Simulation summary

Task: estimate the r2SCAN result for the (001) surface of Tb2Al3Si2 in C2/m (ending in half a plane of Al over Al and Tb).
Answer: outward displacement of the outermost Al atoms relative to the slab centre -0.07 Å

Task: estimate the r2SCAN result for the (010) surface of CaH4As2O8 in P-1 (ending in half a plane of H over H and O).
Answer: outward displacement of the outermost H atoms relative to the slab centre -0.33 Å

Q: What does r2SCAN give for ordered MgSe0.5S0.5 (10-11) in R-3m (top layer half a plane of S, then Mg)?
A: The outward displacement of the outermost S atoms relative to the slab centre is -0.04 Å.

Q: What does r2SCAN give for the (100) surface of CuNbO3 in P21/c (ending in O over CuNbO)?
A: The outward displacement of the outermost O atoms relative to the slab centre is 0.07 Å.

Q: What does r2SCAN+U give for the (010) surface of MnSeO3 in P21/c (ending in Se (out of SeO) over half a plane of Mn2O4, O (out of SeO), O, Mn, O, SeO, SeO, O, Mn, O and SeO)?
A: The outward displacement of the outermost Se atoms relative to the slab centre is -0.30 Å.

Q: What does r2SCAN give for NaLuS2 (0001) in R-3m (top layer half a plane of Na, then S)?
A: The outward displacement of the outermost Na atoms relative to the slab centre is -0.42 Å.

Q: What does r2SCAN give for the (110) surface plane of gersdorffite (NiAsS) in P213 (top layer S, then Ni2AsS)?
A: The outward displacement of the outermost S atoms relative to the slab centre is 0.04 Å.

Q: What does r2SCAN give for Ti2VC2 (101) in C2/m (top layer Ti2VC2, then Ti2VC2)?
A: The outward displacement of the outermost V atoms relative to the slab centre is -0.05 Å.

Q: What does r2SCAN give for α-Pa (100) (top layer Pa, then Pa)?
A: The outward displacement of the outermost Pa atoms relative to the slab centre is -0.19 Å.

Q: What does r2SCAN give for Mg3MnH7 (11-20) in P63/mmc (top layer half a plane of H, then Mg3MnH3)?
A: The outward displacement of the outermost H atoms relative to the slab centre is -0.02 Å.

Q: What does r2SCAN give for YOF (100) in Pnma (top layer F, then Y)?
A: The outward displacement of the outermost F atoms relative to the slab centre is -0.06 Å.

Task: estimate the r2SCAN result for the (110) surface of Ta5Si in Cmmm (ending in half a plane of Si over Ta).
Answer: outward displacement of the outermost Si atoms relative to the slab centre -0.42 Å